Computed values

With DFT-r2SCAN, we obtain for tetragonal B₂CS in I4̄2d (absolute temperature 600 K) a frequency ω at which the normalized cumulative κ_L reaches 50% of 236 1/cm and a frequency ω at which the normalized cumulative κ_L reaches 90% of 486 1/cm. Calculations on rhombohedral PbMgO₃ in R3c (absolute temperature 600 K) with DFT-r2SCAN yield a frequency ω at which the normalized cumulative κ_L reaches 50% of 59 1/cm and a frequency ω at which the normalized cumulative κ_L reaches 90% of 125 1/cm. With DFT-r2SCAN, we obtain for trigonal Sc₂In₄O₉ in P3̄c1 (absolute temperature 300 K) a frequency ω at which the normalized cumulative κ_L reaches 50% of 64 1/cm and a frequency ω at which the normalized cumulative κ_L reaches 90% of 123 1/cm. With DFT-r2SCAN, we obtain for fcc palladium (absolute temperature 600 K) a frequency ω at which the normalized cumulative κ_L reaches 50% of 113 1/cm and a frequency ω at which the normalized cumulative κ_L reaches 90% of 163 1/cm. Calculations on lithium niobate-type zinc metagermanate (absolute temperature 600 K) with DFT-r2SCAN yield a frequency ω at which the normalized cumulative κ_L reaches 50% of 79 1/cm and a frequency ω at which the normalized cumulative κ_L reaches 90% of 288 1/cm. With DFT-r2SCAN, we obtain for monoclinic lanthanum monosilicate in C2/c (absolute temperature 600 K) a frequency ω at which the normalized cumulative κ_L reaches 50% of 38 1/cm and a frequency ω at which the normalized cumulative κ_L reaches 90% of 378 1/cm. With r2SCAN+rVV10, we obtain for orthorhombic dipotassium trisulfide in Cmc2₁ (absolute temperature 300 K) a frequency ω at which the normalized cumulative κ_L reaches 50% of 47 1/cm and a frequency ω at which the normalized cumulative κ_L reaches 90% of 100 1/cm. Calculations on trigonal GaGeSb in P3̄m1 (absolute temperature 600 K) with r2SCAN+rVV10 yield a frequency ω at which the normalized cumulative κ_L reaches 50% of 43 1/cm and a frequency ω at which the normalized cumulative κ_L reaches 90% of 96 1/cm. Calculations on Ca2MnGaO5 in Pnma (at 600 K) with r2SCAN+U yield a frequency ω at which the normalized cumulative κ_L reaches 50% of 76 1/cm and a frequency ω at which the normalized cumulative κ_L reaches 90% of 365 1/cm. With DFT-r2SCAN, we obtain for monoclinic PdNb₂O₆ in C2/c (absolute temperature 300 K) a frequency ω at which the normalized cumulative κ_L reaches 50% of 63 1/cm and a frequency ω at which the normalized cumulative κ_L reaches 90% of 187 1/cm. With DFT-r2SCAN, we obtain for monoclinic Cu₂CdSnSe₂S₂ in C2 (absolute temperature 300 K) a frequency ω at which the normalized cumulative κ_L reaches 50% of 27 1/cm and a frequency ω at which the normalized cumulative κ_L reaches 90% of 56 1/cm. With DFT-r2SCAN, we obtain for tetragonal KGa₃ in I4̄m2 (absolute temperature 300 K) a frequency ω at which the normalized cumulative κ_L reaches 50% of 36 1/cm and a frequency ω at which the normalized cumulative κ_L reaches 90% of 84 1/cm. With DFT-r2SCAN, we obtain for tetragonal Na₃MoO₄Cl in P4/nmm (absolute temperature 300 K) a frequency ω at which the normalized cumulative κ_L reaches 50% of 62 1/cm. With r2SCAN+U, we obtain for triclinic NbV₂O₆ in P1 (absolute temperature 600 K) a frequency ω at which the normalized cumulative κ_L reaches 50% of 80 1/cm and a frequency ω at which the normalized cumulative κ_L reaches 90% of 292 1/cm. Calculations on o-terbium manganite (absolute temperature 600 K) with r2SCAN+U yield a frequency ω at which the normalized cumulative κ_L reaches 50% of 69 1/cm and a frequency ω at which the normalized cumulative κ_L reaches 90% of 400 1/cm. Calculations on monoclinic Ga₃AlN₄ in Pm (absolute temperature 300 K) with DFT-r2SCAN yield a frequency ω at which the normalized cumulative κ_L reaches 50% of 91 1/cm and a frequency ω at which the normalized cumulative κ_L reaches 90% of 188 1/cm.